Calculated properties

With r2SCAN, we obtain for rhombohedral BaO3Se (R3c) a volume of the conventional unit cell (hexagonal axes) of 490.8 Å³ and a number of formula units Z of 6.
Calculations on MgHfN2 (P3m1) with HSE06 yield a volume of the conventional unit cell of 49.64 Å³, a number of formula units Z of 1 and a volume per atom of 12.41 Å³.
Calculations on orthorhombic BaGe3Sr (Cmcm) with r2SCAN yield a volume of the conventional unit cell (20 atoms) of 574.2 Å³.
Calculations on MgBr2 (P-3m1) with r2SCAN+rVV10 yield a volume of the conventional unit cell (3 atoms) of 79.47 Å³.